Simulation summary

At the DFT (r2SCAN) level, Cd2Pt2O7 [Fd-3m] shows a density of 9.34 g/cm³, an energy above competing phases of 4 meV/atom, a cohesive energy of 3.90 eV/atom and a states at Fermi level of 0.60 per eV per atom.